Calculated properties

Within DFT (r2SCAN), Y₄RhS₃ (Cmmm, orthorhombic) is found to have a wavelength of the reflectance dip of 670 nm and a reflectance at the dip of 25 %.
Zr₃RhAu₂Zn₃ (P6̄2m, hexagonal) was studied in DFT (r2SCAN), where its wavelength of the reflectance dip equals 730 nm and its reflectance at the dip equals 46 %.
Ca2Ir2In (C2/c) was studied in DFT (r2SCAN), where its wavelength of the reflectance dip equals 690 nm and its reflectance at the dip equals 45 %.
Ta3Nb4W (P4/mmm) was studied in DFT (r2SCAN), where its wavelength of the reflectance dip equals 600 nm and its reflectance at the dip equals 50 %.